{"compound": "Hf6ZrTi2", "space_group": "P6/mmm", "method": "DFT-r2SCAN", "magnetic moment [μB per atom]": 0.0}
{"compound": "Sc3GaO6", "space_group": "#148", "method": "DFT-r2SCAN", "magnetic moment [μB per atom]": 0.0}
{"compound": "CeEuAl2O6", "space_group": "#44", "method": "DFT-r2SCAN", "magnetic moment [μB per atom]": 0.6}
{"compound": "Zr2CrN", "space_group": "#166", "method": "PBEsol+SOC", "magnetic moment [μB per atom]": 0.8}
{"compound": "Mn5Ga", "space_group": "Cmmm", "system": "+1% biaxial strain in the (001) plane", "method": "MS-B86bl", "remark": "doubtful", "magnetic moment [μB per atom]": 0.4}
{"compound": "RbHf2Sb3O12", "space_group": "#167", "method": "PBE0", "magnetic moment [μB per atom]": 0.0}
{"compound": "Co2CuGe2", "space_group": "#187", "method": "DFT-r2SCAN", "magnetic moment [μB per atom]": 0.0}
{"compound": "Pd6PtAg", "space_group": "#123", "method": "DFT-r2SCAN", "magnetic moment [μB per atom]": 0.3}